Task: estimate the r2SCAN with HSE06 band edges result for Li substituting for Cd (Li$_{\mathrm{Cd}}$) in Mg$_2$CdS$_3$ (magnesium cadmium sulfide) (space group Fdd2) (optimal growth conditions for forming the defect).
Answer: formation energy with Fermi level in mid gap 0.39 eV

Q: What does r2SCAN with HSE06 band edges give for Sm substituting for Hg (Sm$_{\mathrm{Hg}}$) in CuHg$_2$AlS$_4$ (copper mercury aluminum sulfide) (space group I$\bar{4}$) (2c site (0, 0.5, 0.25), most favorable growth conditions for this defect)?
A: The formation energy with Fermi level in mid gap is 0.88 eV.

Task: estimate the r2SCAN with HSE06 band edges result for Ga substituting for Ge (Ga$_{\mathrm{Ge}}$) in ordered Ge$_{0.125}$Si$_{0.875}$ (space group P$\bar{4}$3m) (optimal growth conditions for forming the defect).
Answer: formation energy with Fermi level in mid gap 0.51 eV

Q: What does r2SCAN with HSE06 band edges give for La substituting for Ca (La$_{\mathrm{Ca}}$) in calcium metavanadate (space group C2/m) (optimal growth conditions for forming the defect)?
A: The formation energy with Fermi level in mid gap is -0.19 eV.

Q: What does r2SCAN with HSE06 band edges give for Dy substituting for Zn (Dy$_{\mathrm{Zn}}$) in ZnRhF$_5$ (zinc rhodium fluoride) (space group C2/c) (optimal growth conditions for forming the defect) (remark: further charges may be stable)?
A: The formation energy with Fermi level in mid gap is 0.48 eV.

Q: What does r2SCAN with HSE06 band edges give for Si substituting for P (Si$_{\mathrm{P}}$) in BaAu$_2$P$_4$ (barium gold phosphide) (space group Fddd) (optimal growth conditions for forming the defect)?
A: The formation energy with Fermi level in mid gap is 1.10 eV.

Q: What does r2SCAN with HSE06 band edges give for a native O interstitial (O$_{\mathrm{i}}$) in Sr$_4$Bi$_2$O$_9$ (strontium bismuth oxide) (space group P2$_1$/c) (chemical potential limit: equilibrium with host decomposition phases) (remark: further charges may be stable)?
A: The formation energy with Fermi level in mid gap is 1.71 eV.

Task: estimate the r2SCAN+rVV10 with HSE06 band edges result for Zn on Mg's site in MgZnSe2 (space group Cm) (site 2a at 0.25 0 0.74, in the growth that favours it most).
Answer: formation energy with Fermi level in mid gap -0.03 eV

Q: What does r2SCAN with HSE06 band edges give for N substituting for P (N$_{\mathrm{P}}$) in Zn$_7$P$_{10}$ (zinc phosphide) (space group Fdd2) (16b site (0.04, 0.44, 0.86), under growth conditions most favorable to the defect)?
A: The formation energy with Fermi level in mid gap is 1.49 eV.

Q: What does r2SCAN with HSE06 band edges give for a native Si interstitial (Si$_{\mathrm{i}}$) in Zr$_3$SiO$_8$ (space group I$\bar{4}$2m) (optimal growth conditions for forming the defect) (remark: further charges may be stable)?
A: The formation energy with Fermi level in mid gap is 0.26 eV.

Q: What does r2SCAN with HSE06 band edges give for a native O interstitial (O$_{\mathrm{i}}$) in BaAg$_2$O$_2$ (barium silver oxide) (space group I4$_1$/amd) (chemical potential limit: equilibrium with host decomposition phases) (remark: further charges may be stable)?
A: The formation energy with Fermi level in mid gap is 1.36 eV.

Task: estimate the r2SCAN with HSE06 band edges result for the Sr vacancy (V$_{\mathrm{Sr}}$) in Li$_4$SrP$_2$ (lithium strontium phosphide) (space group R$\bar{3}$m) (optimal growth conditions for forming the defect) (remark: further charges may be stable).
Answer: formation energy with Fermi level in mid gap 1.71 eV